Computed values

Q: What does PBEsol give for CoRu3 (P-6m2, no. 187)?
A: The majority-spin plasma energy is 4.8 eV, the majority-spin density of states at the Fermi level is 0.37 per eV per atom, the electron-phonon coupling strength in the majority-spin channel is 0.37, the electron–phonon transport coupling constant λtr for majority-spin carriers is 0.44, the ωp for minority-spin electrons is 5.3 eV and the minority-spin electronic density of states N_↓(EF) is 0.48 per eV per atom.

Task: estimate the r²SCAN result for CaNiIrP2 (I-4m2, no. 119).
Answer: D(EF) 0.62 per eV per atom

Task: estimate the r²SCAN result for CaYMgZn (P4mm, no. 99).
Answer: maximum ρλ over the transport axes 16.8 ×10⁻¹⁶ Ω m² and spin polarization of the current -12 %

Q: What does r²SCAN give for SrPd2F11 (I4/mcm, no. 140)?
A: The electric field gradient (EFG) Vzz at strontium nuclei is 2.38 ×10²¹ V/m², the Sr quadrupolar asymmetry parameter ηQ is 0.00, the magnitude of the Sr quadrupole coupling constant is 17.5 MHz and the highest nuclear quadrupole resonance frequency of strontium is 2.92 MHz.